We ran GGA-PBEsol on TiNbC2 [P4/mmm] and found that its bulk modulus B is 297 GPa.